DFT results

According to r²SCAN, Ti4NbPd3 (P4/mmm) has a G-modulus of 39.3 GPa, a Young's modulus of 108 GPa, a Poisson's ratio σ of 0.38, a crystal density of 7.78 g/cc, a B of 150 GPa and a universal elastic anisotropy index of 4.1.

According to r2SCAN+rVV10, C18H12N2NiS2 (P21/c, monoclinic) has an effective valence band density of states (300 K) of 3.9e+19 cm^-3, a spacing between the uppermost valence band and the next one of like spin of 0.00 eV and a splitting between the highest spin-up and highest spin-down valence states of 0.56 eV.

At the r2SCAN+SOC level, RbTlMnBr6 (P-31c) shows a m_orb(Mn) for M ∥ c of 0.043 μ_B and a Mn orbital moment for magnetization along [1 −1 0] of 0.048 μ_B.

At the a fit to the RPA's screening (on r2SCAN's bands) level, LuAgRb2F6 (I4/m, tetragonal) shows a range-separation parameter μ of 1.39 Å⁻¹.